Task: estimate the MACE-MPA-0 (machine-learned potential) result for AlCuRu2 [Pmmm, no. 47].
Answer: cell volume (Z = 1) 53.12 Å³

Q: What does GGA-PBEsol give for Mg2S5Se [C2/c, no. 15]?
A: The cell volume is 641.3 Å³, the number of formula units Z is 4 and the volume per atom is 20.04 Å³.

Q: What does LDA give for Al2IrRh [P4/mmm, no. 123]?
A: The cell volume is 52.06 Å³, the number of atoms in the cell is 4 and the volume per atom is 13.02 Å³.

Q: What does MACE-MPA-0 (machine-learned potential) give for HfO6Sr2Ti [Fm-3m, no. 225]?
A: The cell volume is 527.7 Å³, the number of atoms in the cell is 40 and the volume per atom is 13.19 Å³.

Q: What does r2SCAN+D4 give for ZnTiH2Se4 [P-1]?
A: The cell volume (16 atoms) is 342.4 Å³.

Q: What does RPBE give for Ga2AlP3 [I-4m2]?
A: The cell volume is 259.9 Å³, the number of formula units Z is 2 and the volume per atom is 21.66 Å³.

Q: What does r2SCAN+rVV10 give for Ag2La2MgSe5 [C2/m, no. 12]?
A: The cell volume is 485.4 Å³ and the number of atoms in the cell is 20.

Task: estimate the r²SCAN result for Ti3Ru2Rh2Sn4 [R-3m].
Answer: cell volume (hexagonal axes) 622.7 Å³ and number of atoms in the cell 33

Task: estimate the LDA result for Cd2Se5Sn2Zn [R3m, no. 160].
Answer: cell volume (hexagonal axes) 865.6 Å³ and number of atoms in the cell 30

Task: estimate the GFN1-xTB (tight binding) result for NaCl-type silver(I) iodide.
Answer: cell volume (Z = 4) 231.4 Å³

Q: What does r2SCAN+U give for KNiFeF6 [P4mm]?
A: The cell volume (Z = 1) is 124.4 Å³ and the volume per atom is 13.82 Å³.

Q: What does r²SCAN give for CSc5Se2 [Pbam, no. 55]?
A: The cell volume is 297.3 Å³ and the number of atoms in the cell is 16.

Task: estimate the r²SCAN result for trisodium vanadate [P-421c, no. 114].
Answer: cell volume 205.3 Å³ and number of atoms in the cell 16

Q: What does r2SCAN+rVV10 give for Ga2GeLi2S6 [Fdd2, no. 43]?
A: The cell volume (88 atoms) is 1886 Å³ and the volume per atom is 21.43 Å³.

Q: What does r²SCAN give for Ho2O2Se [P-3m1, no. 164]?
A: The cell volume (Z = 1) is 84.40 Å³.

Task: estimate the r²SCAN result for BGdPt3 [P4mm, no. 99].
Answer: cell volume 79.90 Å³, number of atoms in the cell 5 and volume per atom 15.98 Å³